Within r²SCAN, Sr₂ZnUO₆ in P2₁/c (temp. 300 K) is found to have a lattice thermal conductivity along the a axis of 2.6 W/mK, a lattice thermal conductivity along the b axis of 2.4 W/mK and a κL along c of 2.7 W/mK.
A neutral Tl vacancy in Tl2PbHfS4 in C2/c (32-atom cell, from the pure elements) was studied in r2SCAN+rVV10, where its E_form equals 1.64 eV.
Within PET-OMat-S (machine-learned potential), Sc₃RuAg₂ in P4/mmm (+1% [001] uniaxial strain) is found to have an average volume per atom of 19.1 Å^3/atom.
HfVSe₃Te in Pm (ferromagnetic configuration) was studied in HSE06+D3(BJ), where its magnetic moment per atom equals 0.24 Bohr magnetons per atom.
Within DFT-LDA, AgHSe in Aem2 (biaxially strained by +3% in the (100) plane) is found to have a lowest zone-center optical phonon frequency (negative if imaginary) of 36.83 cm^-1.
LaRhPdGe₂ in P4/nmm was studied in r²SCAN, where its average volume per atom equals 19.1 Å^3/atom.
A missing oxygen atom (V_{O}) in orthorhombic arsenic anhydride (Wyckoff site 4a, x = 0.1, y = 0.32, z = 0.54) was studied in HSE, where its (2+/+) double donor level above the valence band equals 2.62 eV, its (2+/+) double donor level below the conduction band equals 1.15 eV, its (+/0) donor level above the valence band equals 2.71 eV, its (+/0) donor level below the conduction band equals 1.06 eV, its (0/-) acceptor level above the valence band equals 3.24 eV and its (0/-) acceptor level below the conduction band equals 0.52 eV.
Within r2SCAN+rVV10, Tl3CeBi3Se8 in R-3m is found to have a Bi 6s orbital occupancy per atom of 2.0, a DOS-weighted average of E − E_VBM over occupied Bi 6s states of -10.39 eV, a Bi 6p orbital occupancy per atom of 2.3, a Se 4p orbital occupancy per atom of 4.5 and a DOS-weighted average of E − E_VBM over occupied Se 4p states of -2.24 eV.
Er₃CrS₆ in Pnnm (temp. 600 K) was studied in r²SCAN, where its percentage ratio of third-order to harmonic forces under classical thermal sampling equals 21, its percentage share of four-phonon interactions in the scattering of heat-conducting phonons equals 11 and its percentage of κ_lat carried by phonon coherences equals 22.
fluorite-type PtSn₂ was studied in r²SCAN, where its Pt 5d PDOS at EF (states/eV/Pt atom) equals 0.22, its Sn 5s PDOS at EF (states/eV/Sn atom) equals 0.11 and its Sn 5p PDOS at EF (states/eV/Sn atom) equals 0.21.
Rb₃FeS₃ in Cmce was studied in r2SCAN+rVV10, where its average Rb Bader charge equals 0.80 e, its average Fe Bader charge equals 1.17 e and its average S Bader charge equals -1.19 e.
mayenite electride (C12A7:e-) was studied in r²SCAN, where its calculated band gap equals 0.00 eV.
CuCd₂GaS₄ in Pmn2₁ was studied in GGA-PBEsol, where its directionally averaged hole effective mass (harmonic mean) equals 0.389 m_e and its median optical transition energy E_med equals 5.115 eV.
Within r²SCAN, CaYRh₂Ga in Imm2 is found to have a Ga 4p orbital occupancy per atom of 2.3 and a DOS-weighted average of E − EF over occupied Ga 4p states of -2.95 eV.
SrIr₃B₂ in P6/mmm was studied in r²SCAN, where its Vzz(Sr) equals 16.6 ×10²¹ V/m², its EFG asymmetry (Sr) equals 0.00, its abs(CQ) for Sr equals 122 MHz, its highest ν_NQR(Sr) equals 20.4 MHz and its EFG asymmetry (B) equals 0.00.
An arsenic interstitial (Asᵢ) in TiAs₂O₇ (titanium pyroarsenate) in C2/c (defect formation energy minimized over growth conditions) was studied in r2SCAN with HSE06 band edges (remark: further charges may be stable), where its ΔEf(q = +5) with the Fermi energy at the VBM equals -8.30 eV, its ΔEf(q = +4) with the Fermi energy at the VBM equals -6.00 eV, its ΔEf(q = +3) with the Fermi energy at the VBM equals -5.47 eV, its ΔEf(q = +2) with the Fermi energy at the VBM equals -2.11 eV and its ΔEf(q = +1) with the Fermi energy at the VBM equals 0.26 eV.